First-principles data

orthorhombic La2GeP [Cmcm, no. 63] was studied in r2SCAN+rVV10, where its real part ε1 of the complex permittivity for 633 nm light equals 8.5 and its imaginary part of the dielectric function at 633 nm equals 10.

rhombohedral CaZrAs2 [R3m, no. 160] was studied in DFT (r2SCAN), where its real part ε1 of the complex permittivity for 633 nm light equals 0.81 and its imaginary part of the dielectric function at 633 nm equals 8.0.

Y4Cu2AgAl [R-3m] was studied in DFT (r2SCAN), where its real part ε1 of the complex permittivity for 633 nm light equals -0.71 and its imaginary part of the dielectric function at 633 nm equals 13.

Within DFT (r2SCAN), tetragonal Y2AsSe [P4/mmm, no. 123] is found to have a real part ε1 of the complex permittivity for 633 nm light of 3.5 and an imaginary part of the dielectric function at 633 nm of 2.5.

hexagonal NbPdS2 [P63/mmc, no. 194] was studied in DFT (r2SCAN), where its real part ε1 of the complex permittivity for 633 nm light equals 4.4 and its imaginary part of the dielectric function at 633 nm equals 9.0.

Within r2SCAN+rVV10, monoclinic Ba2Pt2Sb [C2/c, no. 15] is found to have a real part ε1 of the complex permittivity for 633 nm light of 3.3 and an imaginary part of the dielectric function at 633 nm of 17.

monoclinic Hf5Co4 [C2/m, no. 12] was studied in DFT (r2SCAN), where its real part ε1 of the complex permittivity for 633 nm light equals -0.10 and its imaginary part of the dielectric function at 633 nm equals 26.

Nb3Ni2 [I4/mmm] was studied in DFT (r2SCAN), where its real part ε1 of the complex permittivity for 633 nm light equals 5.0 and its imaginary part of the dielectric function at 633 nm equals 29.